First-principles data

Formula  Symmetry  Case  Method  Result
BaCePb  P4/nmm  -  DFT-r2SCAN  hull distance 15 meV atom⁻¹; cohesive energy per atom 3.59 eV atom⁻¹; density of states at the Fermi level 0.56 per eV per atom; bare Sommerfeld coefficient 3.93 mJ/(mol K²); calculated density 6.71 g/cc; energy of formation including the spin-orbit interaction -0.664 eV atom⁻¹
TaVGe  P4/nmm  -  DFT-r2SCAN  hull distance 43 meV atom⁻¹; cohesive energy per atom 5.93 eV atom⁻¹; density of states at the Fermi level 0.46 per eV per atom; bare Sommerfeld coefficient 3.24 mJ/(mol K²); calculated density 11.12 g/cc; energy of formation including the spin-orbit interaction -0.432 eV atom⁻¹
Li8GeO6  P63cm  -  DFT-r2SCAN  vib. entropy (50 K) 4 J/(mol K); vib. entropy (100 K) 28 J/(mol K); vib. entropy (200 K) 116 J/(mol K); vib. entropy (298 K) 206 J/(mol K); vib. entropy (600 K) 420 J/(mol K); vib. entropy (1000 K) 600 J/(mol K)
Ti2ZnN MAX phase  -  -  PBEsol+DMFT  Sommerfeld coefficient γ 5.240 mJ/(mol K²)
SrCaZnSbAs  Cmc21  -  r²SCAN+rVV10  Cv (T = 50 K) 48.5 J/(mol K); Cv (T = 100 K) 91.0 J/(mol K); Cv (T = 200 K) 114.5 J/(mol K); Cv (T = 298 K) 120.0 J/(mol K); Cv (T = 600 K) 123.5 J/(mol K); Cv (T = 1000 K) 124.5 J/(mol K)
Fe2P  Pnma  -  PBEsol+DMFT  Sommerfeld coefficient γ 28.593 mJ/(mol K²)
NaNbS6  Cc  -  DFT-r2SCAN  vib. entropy (50 K) 24.8 J/(mol K); vib. entropy (100 K) 72.0 J/(mol K); vib. entropy (200 K) 160.8 J/(mol K); vib. entropy (298 K) 227.2 J/(mol K); vib. entropy (600 K) 357.6 J/(mol K); vib. entropy (1000 K) 457.6 J/(mol K)
Ti2NbSi  P42/n  double counting: fixed, bands: r2scan, kelvin: 600  r²SCAN+DMFT at 600 K with a fixed double counting  magnetic-ion contribution to the states at the poorer edge of the DMFT gap (0 if there is no gap or a wide band sets it) 0.00 %; electronic heat capacity coefficient by DMFT 8.44 mJ/(mol K²)